Calculated properties

With DFT-r2SCAN, we obtain for SnScLa (I4/mmm, #139) a mean interband ε2 from 800 to 2500 nm of 18.

Calculations on HgCdCaF6 (Imm2, #44) with DFT-HSE06 yield a calculated smallest direct gap of 4.592 eV.

With r2SCAN+rVV10, we obtain for SnRuBaP (P4/nmm, #129) a plasma frequency of 5.07 eV, a rms Fermi velocity of 8.51 ×10⁵ m/s, a resistivity times mean free path of 19.5 ×10⁻¹⁶ Ω m², a lowest plasma frequency of 1.39 eV, a highest plasma frequency of 6.13 eV and a resistivity times mean free path along best axis of 13.8 ×10⁻¹⁶ Ω m².

Calculations on C4H10O (P1, #1) with r2SCAN+rVV10 yield an elastic constant (C44) of 10.7 GPa, an elastic constant (C55) of 5.5 GPa, an elastic constant (C66) of 5.6 GPa, an elastic constant (C14) of -2.0 GPa, an elastic constant (C15) of 1.2 GPa and an elastic constant (C16) of -0.2 GPa.

Calculations on Si–Sr–Ge–O glass (30 at.% Si, 2.4 at.% Sr, 1.7 at.% Ge and 65.9 at.% O) with r2SCAN+rVV10 (remark: a learned potential made the glass) yield a density of 2.442 g/cm³, a Young's modulus of 63.340 GPa, a mean coordination of the cations of 4.135, a mean bond length of 1.721 Å and a formation energy of -2.918 eV/atom.

Calculations on the (100) Zn2Ge3O8 surface (C2/m, #12) (Zn-terminated, with 4 O beneath, from the bulk band edges) with DFT-r2SCAN yield a surface electron affinity of 3.65 eV.

With DFT-PBEsol, we obtain for Hf3PdO8 (P2, #3) a bulk modulus of 182 GPa.

Calculations on HfMg2Sc2 (I4/mmm, #139) with DFT-r2SCAN yield an elastic constant (C11) of 120 GPa, an elastic constant (C12) of 10.2 GPa, an elastic constant (C13) of 44.5 GPa, an elastic constant (C33) of 79.1 GPa, an elastic constant (C44) of 66.1 GPa and an elastic constant (C66) of 17.7 GPa.

Calculations on the (101) InAgTeSe surface (I2_12_12_1, #24) (Te-terminated, with In beneath, from the bulk band edges) with DFT-HSE06 yield a surface ionization energy of 5.68 eV.

With DFT-r2SCAN, we obtain for HfSe2O6 (P2_1/c, #14) an elastic constant (C46) of 32.1 GPa.

With r2SCAN+SOC, we obtain for conduction-band electrons in Cd2SrSb2 (P-3m1, #164) (remark: The undoped crystal's own electrons and holes change the coefficient by 10 μV/K or more up to 10¹⁹ per cm³ at 600 K and up to 10¹⁹ at 900 K, and the second set's often at heavier doping and lower temperature too. Those values hang on the gap, and on giving electrons and holes the same relaxation time. r2SCAN usually makes a gap too narrow. HSE06 gives these bands a gap of 0.40 eV) a highest power factor over relaxation time (with a coefficient of at least 100 microvolt per K, 300 K) of 6.0 ×10¹⁰ W/(m K² s), a highest power factor over relaxation time (with a coefficient of at least 100 microvolt per K, 600 K) of 12 ×10¹⁰ W/(m K² s) and a highest power factor over relaxation time (with a coefficient of at least 100 microvolt per K, 900 K) of 23 ×10¹⁰ W/(m K² s).

With r2SCAN shifted to the HSE06 gap+SOC, we obtain for Pb8TlO4Br9 (P4/n, #85) an onset of direct absorption at 1 per μm of 3.40 eV, a calculated onset above band gap of 0.16 eV, an onset of direct absorption at 10 per μm of 3.64 eV, a direct absorption at 589 nm of 0.00 per μm and an efficiency of an ideal solar cell 0.5 μm thick by direct absorption of 1.8 %.

Calculations on C14H10BrMnN2O3S (P-1, #2) with r2SCAN+rVV10 yield a nearest neighbours (H–C) of 1.08 Å, a nearest neighbours (C–O) of 1.15 Å, a nearest neighbours (N–C) of 1.34 Å, a nearest neighbours (C–C) of 1.38 Å, a nearest neighbours (C–S) of 1.73 Å and a nearest neighbours (Mn–C) of 1.77 Å.

Calculations on AgNi6Sb (P-6m2, #187) with DFT (LDA) yield a density of states within about 0.2 eV of the Fermi level of 1.423 states/eV per atom and a largest spin moment on one atom of 0.005 μB.

Calculations on TlSnSbO6 (P42nm) with DFT-r2SCAN yield a distance to the next valence band of 0.00 eV.

With DFT-r2SCAN, we obtain for the (105) CuSmP2 surface (I4/mmm, #139) (terminated by a half layer of P, with Cu beneath) a surface energy of 1.00 J/m².

Calculations on free holes in K2TeS3 (P2_1/c, #14) with r2SCAN+SOC (remark: The holes are so heavy that they may hop rather than move in bands, which the calculation assumes) yield a highest power factor over relaxation time (300 K) of 3.5 ×10¹⁰ W/(m K² s) and a highest power factor over relaxation time (600 K) of 3.7 ×10¹⁰ W/(m K² s).

With DFT-r2SCAN, we obtain for PdFe3Hf4 (Pmmm, #47) a resistivity times mean free path along worst axis of 13.6 ×10⁻¹⁶ Ω m² and a spin polarisation of current of 56 %.

Calculations on the (100) AlSc2Si2 surface (P4/mbm, #127) (16.4 Å film) with DFT (LDA) (remark: doubtful: it includes the strain energy of another functional's geometry) yield a surface energy of 1.74 J/m².

With r2SCAN+U, we obtain for NbTiBa2O6 (Fm-3m, #225) a magnetisation of 0.048 T and a spin polarisation at Fermi level of 12 %.

Calculations on rocksaline MoMgN2 (at 600 K) with DFT-r2SCAN yield a cubic forces at classical thermal displacements percent of harmonic of 13, a four phonon percent of heat carrying phonons scattering of 5 and a tunnelling percent of conductivity of 1.

Calculations on free holes in LiSi2B (P4_2/nmc, #137) with HSE06+SOC yield a Seebeck coefficient at 600 K (doping 1e+18 per cm³) of 435 μV/K, a Seebeck coefficient at 600 K (doping 1e+19 per cm³) of 245 μV/K, a Seebeck coefficient at 600 K (doping 1e+20 per cm³) of 126 μV/K and a Seebeck coefficient at 600 K (doping 1e+21 per cm³) of 114 μV/K.

Calculations on Mn2TlRb3Br9 (P-3m1, #164) with DFT-HSE06 yield a sizes of the largest moments within atomic spheres (Mn) of 4.45 μB and a sizes of the largest moments within atomic spheres (Tl) of 0.16 μB.

Calculations on PbGa4Zn3Sr2 (P-4m2, #115) with DFT-r2SCAN yield a density of states within about 0.2 eV of the Fermi level of 0.324 states/eV per atom.